Simulation summary

According to r2SCAN meta-GGA, MgHfTa (Cmme) has a 450 nm reflectance of 56 %, a 550 nm reflectance of 61 %, a 633 nm reflectance of 62 % and a 650 nm reflectance of 62 %. According to r2SCAN meta-GGA, AuC2SSc4 (No. 187) has a 450 nm reflectance of 49 %, a 550 nm reflectance of 50 %, a 633 nm reflectance of 46 % and a 650 nm reflectance of 45 %. At the r2SCAN+rVV10 level, BaSrRhCu (R3m) shows a 450 nm reflectance of 49 %, a 550 nm reflectance of 45 %, a 633 nm reflectance of 45 % and a 650 nm reflectance of 44 %. At the r2SCAN meta-GGA level, Ca2RhZn (No. 11) shows a 450 nm reflectance of 51 %, a 550 nm reflectance of 52 %, a 633 nm reflectance of 55 % and a 650 nm reflectance of 56 %. According to r2SCAN meta-GGA, IrV5W2 (No. 139) has a 450 nm reflectance of 55 %, a 550 nm reflectance of 59 %, a 633 nm reflectance of 63 % and a 650 nm reflectance of 63 %. According to r2SCAN meta-GGA, CaCu4Au (F-43m) has a 450 nm reflectance of 55 %, a 550 nm reflectance of 57 %, a 633 nm reflectance of 60 % and a 650 nm reflectance of 60 %. According to r2SCAN meta-GGA, La3Pt2Sn4 (No. 12) has a 450 nm reflectance of 45 %, a 550 nm reflectance of 49 %, a 633 nm reflectance of 50 % and a 650 nm reflectance of 50 %. At the r2SCAN meta-GGA level, Pt12Si7Y2 (No. 147) shows a 450 nm reflectance of 44 %, a 550 nm reflectance of 47 %, a 633 nm reflectance of 53 % and a 650 nm reflectance of 54 %. At the r2SCAN meta-GGA level, WIrB4 (P-6m2) shows a 450 nm reflectance of 43 %, a 550 nm reflectance of 40 %, a 633 nm reflectance of 35 % and a 650 nm reflectance of 35 %. According to r2SCAN meta-GGA, Ta4Nb4Pt (I4/mmm) has a 450 nm reflectance of 56 %, a 550 nm reflectance of 61 %, a 633 nm reflectance of 64 % and a 650 nm reflectance of 64 %. At the r2SCAN meta-GGA level, In6IrSr (No. 51) shows a 450 nm reflectance of 60 %, a 550 nm reflectance of 61 %, a 633 nm reflectance of 64 % and a 650 nm reflectance of 65 %. According to r2SCAN+rVV10, Se2Te2Y3 (No. 12) has a 450 nm reflectance of 29 %, a 550 nm reflectance of 24 %, a 633 nm reflectance of 18 % and a 650 nm reflectance of 17 %.